Computed values

When AlGa6N2P5 [Cm] is calculated with GGA-PBEsol, the unit cell volume is 481.6 Å³, the number of formula units Z is 2 and the volume per atom is 17.20 Å³.

We ran DFT-LDA on fcc antimony and found that its unit cell volume is 102.5 Å³ and its number of atoms in the cell is 4.

We ran r2SCAN+rVV10 on Sc3Te2Se [C2/m] and found that its unit cell volume (Z = 4) is 562.8 Å³.

When lanthanum yttrium oxide [P3m1] is calculated with PET-OMat-S (machine-learned potential), the unit cell volume (5 atoms) is 76.05 Å³ and the volume per atom is 15.21 Å³.

When SnCoHf2 [P2_1/m] is calculated with GGA-PBEsol, the unit cell volume (Z = 2) is 151.8 Å³ and the volume per atom is 18.98 Å³.

We ran r2SCAN+D3(BJ) on ordered RhCd0.5Mg1.5 [Cmmm] and found that its unit cell volume (12 atoms) is 190.6 Å³.

We ran vdW-DF3-opt2 on HgSnS2 [P-3m1] and found that its unit cell volume is 103.0 Å³ and its number of formula units Z is 1.

When Zn2Mg2S3Se [P3m1] is calculated with r2SCAN meta-GGA, the unit cell volume (8 atoms) is 175.3 Å³ and the volume per atom is 21.91 Å³.

When Cu2Mg [Fd-3m] is calculated with PET-OMAD-S (machine-learned potential), the unit cell volume (Z = 8) is 333.4 Å³.

We ran GGA-PBEsol on Ga3InN4 [R3m] and found that its unit cell volume (hexagonal axes) is 296.6 Å³, its number of formula units Z is 3 and its volume per atom is 12.36 Å³.

We ran SevenNet-0 (machine-learned potential) on Sn2SrMg2S5 [I4/mmm] and found that its unit cell volume is 468.9 Å³ and its number of formula units Z is 2.

When Pt2Fe3Si2 [C2/m] is calculated with SevenNet-0 (machine-learned potential), the unit cell volume (Z = 2) is 180.3 Å³.